Simulation summary

r2SCAN + SOC gives BaCoNiAs2 (space group I-4m2) a magnetic anisotropy constant of 0.12 MJ/m³ and a magnetic anisotropy energy of 0.077 meV per magnetic atom.

r2SCAN + SOC predicts that Pd<sub>5</sub>Ag (space group No. 65) has a magnetic anisotropy constant of 0.11 MJ/m³ and a spin magnetisation of 0.16 T.

r2SCAN + SOC predicts that Ni8Pt2Ge (space group C2/m) has a magnetic anisotropy constant of 2.98 MJ/m³, a magnetic anisotropy energy of 0.30 meV per magnetic atom, a magnetic anisotropy field of 17 T, a magnetic hardness parameter of 4.32, a bound on the energy product of 40 kJ/m³ and a spin magnetisation of 0.45 T.

r2SCAN + SOC gives Tl<sub>3</sub>CdMn<sub>2</sub>F<sub>9</sub> (space group No. 164) a magnetic anisotropy constant of -0.025 MJ/m³ and a magnetic anisotropy energy of -0.019 meV per magnetic atom.

r2SCAN + SOC gives FeCo<sub>4</sub>Ni<sub>4</sub> (space group No. 139) a magnetic anisotropy constant of 1.12 MJ/m³, a magnetic anisotropy energy of 0.075 meV per magnetic atom, a magnetic anisotropy field of 1.8 T, a magnetic hardness parameter of 0.77, a bound on the energy product of 470 kJ/m³ and a spin magnetisation of 1.54 T.

As measured, Fe2Co (phase not stated) has a saturation magnetisation of 2.43 T (298 K, saturation induction, approximate composition). r2SCAN + SOC gives Fe<sub>2</sub>Co (space group No. 65) a magnetic anisotropy constant of 0.35 MJ/m³, a magnetic anisotropy energy of 0.025 meV per magnetic atom, a magnetic anisotropy field of 0.36 T, a magnetic hardness parameter of 0.27, a bound on the energy product of 596 kJ/m³ and a spin magnetisation of 2.46 T.

r2SCAN + SOC predicts that MnCoAs<sub>2</sub> (space group No. 164) has a magnetic anisotropy constant of -0.94 MJ/m³, a magnetic anisotropy energy of -0.18 meV per magnetic atom and a spin magnetisation of 0.81 T.

r2SCAN + SOC gives Li<sub>3</sub>Mg<sub>2</sub>RuO<sub>6</sub> (space group No. 12) a magnetic anisotropy constant of 0.65 MJ/m³ and a magnetic anisotropy energy of 0.44 meV per magnetic atom.

r2SCAN + SOC predicts that Ni5Cu (space group P-6m2) has a magnetic anisotropy constant of -1.32 MJ/m³ and a magnetic anisotropy energy of -0.11 meV per magnetic atom.

r2SCAN + SOC gives BaFe<sub>2</sub>C<sub>2</sub> (space group No. 139) a magnetic anisotropy constant of 1.28 MJ/m³ and a magnetic anisotropy energy of 0.28 meV per magnetic atom.

r2SCAN + SOC predicts that Y<sub>2</sub>MnAl<sub>3</sub> (space group No. 194) has a magnetic anisotropy constant of -0.057 MJ/m³, a magnetic anisotropy energy of -0.043 meV per magnetic atom and a spin magnetisation of 0.35 T.

r2SCAN + SOC predicts that Cd3MnCl8 (space group R-3m) has a magnetic anisotropy constant of 0.0005 MJ/m³.

r2SCAN + SOC gives Cu<sub>2</sub>MnGaSe<sub>4</sub> (space group No. 82) a magnetic anisotropy constant of -0.12 MJ/m³, a magnetic anisotropy energy of -0.13 meV per magnetic atom and a spin magnetisation of 0.26 T.

r2SCAN + SOC gives Ni<sub>4</sub>Ir<sub>2</sub>Pt<sub>3</sub> (space group No. 12) a magnetic anisotropy constant of 10.3 MJ/m³, a magnetic anisotropy energy of 1.3 meV per magnetic atom, a magnetic anisotropy field of 46 T, a magnetic hardness parameter of 6.35, a bound on the energy product of 64 kJ/m³ and a spin magnetisation of 0.57 T.

r2SCAN + SOC predicts that HfNbMn<sub>4</sub> (space group No. 216) has a magnetic anisotropy constant of 0.87 MJ/m³ and a magnetic anisotropy energy of 0.13 meV per magnetic atom.

r2SCAN + SOC predicts that La<sub>12</sub>Co<sub>6</sub>Sn (space group No. 204) has a magnetic anisotropy constant of 0.071 MJ/m³ and a magnetic anisotropy energy of 0.039 meV per magnetic atom.

r2SCAN + SOC gives TiCoRuSi (space group No. 216) a magnetic anisotropy constant of -0.23 MJ/m³ and a magnetic anisotropy energy of -0.072 meV per magnetic atom.

r2SCAN + SOC predicts that Mn<sub>2</sub>NbO<sub>3</sub>(PO<sub>4</sub>) (space group No. 8) has a magnetic anisotropy constant of 0.19 MJ/m³ and a magnetic anisotropy energy of 0.085 meV per magnetic atom.

r2SCAN + SOC predicts that CrFeCo6 (space group P-6m2) has a magnetic anisotropy constant of 0.33 MJ/m³, a magnetic anisotropy energy of 0.023 meV per magnetic atom, a magnetic anisotropy field of 0.70 T, a magnetic hardness parameter of 0.54, a bound on the energy product of 280 kJ/m³ and a spin magnetisation of 1.19 T.

r2SCAN + SOC gives HfZr<sub>3</sub>Fe<sub>4</sub> (space group No. 123) a magnetic anisotropy constant of 1.17 MJ/m³ and a magnetic anisotropy energy of 0.23 meV per magnetic atom.

r2SCAN + SOC gives ScCo<sub>2</sub> (space group No. 194) a magnetic anisotropy constant of 0.60 MJ/m³, a magnetic anisotropy energy of 0.077 meV per magnetic atom, a magnetic anisotropy field of 2.2 T, a magnetic hardness parameter of 1.26, a bound on the energy product of 94 kJ/m³ and a spin magnetisation of 0.69 T.

r2SCAN + SOC gives Sr<sub>2</sub>Mn<sub>3</sub>Sb<sub>2</sub>O<sub>2</sub> (space group No. 139) a magnetic anisotropy constant of 0.51 MJ/m³ and a magnetic anisotropy energy of 0.19 meV per magnetic atom.

r2SCAN + SOC predicts that MnC6O6N2H6S2F6 (space group P-1) has a magnetic anisotropy constant of 0.014 MJ/m³, a magnetic anisotropy energy of 0.030 meV per magnetic atom and a spin magnetisation of 0.17 T.

r2SCAN + SOC gives Zr6FeP2 (space group P-62m) a magnetic anisotropy constant of 0.17 MJ/m³ and a magnetic anisotropy energy of 0.18 meV per magnetic atom.